Calculated properties

1. Mo1 Nb2 Ni1 (#123): GGA-PBEsol computed bandgap energy 0.00 eV
2. Kr (#194): r2SCAN+D3(BJ) (remark: without LO-TO splitting) highest phonon wavenumber at q = 0 (without LO–TO splitting) 50 1/cm